Calculated properties

At the r²SCAN+rVV10 level, trigonal RbInPaCl6 (space group P-31c, #163) shows an electron mass (in the ab plane) of 17 m_e and an electron mass (along c) of 14 m_e. According to r²SCAN+rVV10, C2H6N4O4PRb (space group Fdd2) has an electron mass (along b) of 6.8 m_e, an electron mass (along a) of 11 m_e and an electron mass (along c) of 28 m_e. At the r²SCAN+U level, triclinic NbVF6 (space group P-1, #2) shows an electron mass (at 10° from the normal to the bc plane) of 7.1 m_e, an electron mass (at 32° from c) of 7.9 m_e and an electron mass (at 33° from the normal to the ab plane) of 19 m_e. According to r²SCAN+U, CrSnF5 (space group Immm) has an electron mass (along a) of 0.59 m_e, an electron mass (along b) of 6.2 m_e and an electron mass (along c) of 27 m_e. According to r2SCAN, pseudowollastonite-type BaGeO3 (space group C2/c, #15) has an electron mass (at 7° from the normal to the ab plane) of 0.49 m_e and an electron mass (across that direction) of 0.46 m_e. According to r²SCAN+rVV10, Mg(HSO4)2·H2O (space group P21/c) has an electron mass (along b) of 0.52 m_e, an electron mass (at 9° from the normal to the bc plane) of 0.53 m_e and an electron mass (at 9° from c) of 0.57 m_e. According to r2SCAN, trigonal Tl3CdNp2O9 (space group P-3m1, #164) has an electron mass (in the ab plane) of 20 m_e and an electron mass (along c) of 16 m_e. At the r2SCAN level, rhombohedral KBa3TaO6 (space group R-3c, #167) shows an electron mass (in the ab plane) of 1.8 m_e and an electron mass (along c) of 0.84 m_e. According to r2SCAN, monoclinic RbInP2O7 (space group P2_1/c, #14) has an electron mass (along b) of 0.45 m_e, an electron mass (at 5° from [10−1]) of 0.56 m_e and an electron mass (at 3° from [101]) of 0.57 m_e. At the r2SCAN level, hexagonal AcSeF (space group P6_3/mmc, #194) shows an electron mass (in the ab plane) of 0.41 m_e and an electron mass (along c) of 0.37 m_e. At the r²SCAN+U level, monoclinic CuZnCoF6 (space group C2/c, #15) shows an electron mass (at 23° from [101]) of 2.6 m_e and an electron mass (at 8° from [10−1]) of 24 m_e. At the r²SCAN+rVV10 level, monoclinic Sr4AsI5 (space group C2/m, #12) shows an electron mass (along b) of 0.43 m_e, an electron mass (at 11° from c) of 0.53 m_e and an electron mass (at 11° from the normal to the bc plane) of 0.72 m_e. According to r²SCAN+U, Ni2Fe3Nb(PO4)6 (space group R3) has an electron mass (in the ab plane) of 33 m_e and an electron mass (along c) of 16 m_e. According to r²SCAN+rVV10, CaSn4Se6 (space group P1) has an electron mass (at 15° from the normal to the ab plane) of 0.26 m_e, an electron mass (at 15° from b) of 2.7 m_e and an electron mass (at 6° from a) of 3.5 m_e. At the r²SCAN+rVV10 level, monoclinic CsSc2Cl7 (space group P2_1/m, #11) shows an electron mass (along b) of 2.1 m_e, an electron mass (at 7° from a) of 4.5 m_e and an electron mass (at 7° from the normal to the ab plane) of 17 m_e. In experiments on As2Te3 (C2/m), the electron mass is 0.36 m_e (300 K). According to r²SCAN+rVV10, beta-As2Te3 (space group R-3m, #166) has an electron mass (in the ab plane) of 0.070 m_e and an electron mass (along c) of 0.13 m_e. At the r²SCAN+rVV10 level, monoclinic Cs4CuAgAs2 (space group C2/m, #12) shows an electron mass (at 6° from the normal to the bc plane) of 0.33 m_e, an electron mass (at 6° from c) of 0.42 m_e and an electron mass (along b) of 0.54 m_e. According to r2SCAN, ScB12H12 (space group C2/c) has an electron mass (along b) of 1.4 m_e and an electron mass (along a) of 3.8 m_e. According to r2SCAN, monoclinic Sr2Mg2P3 (space group C2/m, #12) has an electron mass (along b) of 0.36 m_e, an electron mass (at 12° from the normal to the bc plane) of 0.63 m_e and an electron mass (at 12° from c) of 4.1 m_e. According to r2SCAN, orthorhombic RhPSe (space group Pbca, #61) has an electron mass (along a) of 0.32 m_e, an electron mass (along c) of 0.40 m_e and an electron mass (along b) of 0.51 m_e. At the r2SCAN level, hexagonal Sr2CuZn2P3 (space group P6_3/mmc, #194) shows an electron mass (in the ab plane) of 0.70 m_e and an electron mass (along c) of 0.40 m_e. According to r2SCAN, KPuO(AsO4) (space group C2/c) has an electron mass (along c) of 1.5 m_e. According to r2SCAN, CuGa3As2Se2 (space group P-4m2) has an electron mass (in the ab plane) of 0.059 m_e and an electron mass (along c) of 0.070 m_e. At the r²SCAN+rVV10 level, triclinic GeCPH6Cl3 (space group P1, #1) shows an electron mass (at 11° from b) of 0.39 m_e, an electron mass (at 12° from the normal to the ab plane) of 1.1 m_e and an electron mass (at 3° from the normal to the bc plane) of 2.2 m_e. At the r2SCAN level, monoclinic Ag3VCl2F6 (space group C2/m, #12) shows an electron mass (at 5° from c) of 14 m_e, an electron mass (along b) of 16 m_e and an electron mass (at 5° from the normal to the bc plane) of 22 m_e. At the r2SCAN level, orthorhombic BaLaGaO4 (space group P2_12_12_1, #19) shows an electron mass (along c) of 0.97 m_e, an electron mass (along b) of 0.99 m_e and an electron mass (along a) of 1.3 m_e. At the r2SCAN level, hexagonal LuTa7O19 (space group P-6c2, #188) shows an electron mass (in the ab plane) of 7.1 m_e and an electron mass (along c) of 1.7 m_e. At the r²SCAN+rVV10 level, monoclinic C9H11AlN2 (space group C2/m, #12) shows an electron mass (along a) of 6.0 m_e and an electron mass (along b) of 7.2 m_e. According to r²SCAN+U, orthorhombic RbCeBr3 (space group Pnma, #62) has an electron mass (along b) of 3.5 m_e. At the r2SCAN level, monoclinic SrY2PdO6 (space group P2_1/c, #14) shows an electron mass (along b) of 1.7 m_e, an electron mass (at 14° from the normal to the bc plane) of 3.2 m_e and an electron mass (at 14° from c) of 4.8 m_e. At the r²SCAN+U+rVV10 level, triclinic CuFeICl3 (space group P1, #1) shows an electron mass (at 5° from [10−1]) of 3.8 m_e and an electron mass (at 17° from [101]) of 47 m_e. At the r²SCAN+rVV10 level, Au2Sb3Xe2F19 (space group P-1) shows an electron mass (at 4° from [101]) of 7.9 m_e and an electron mass (at 22° from [011]) of 47 m_e.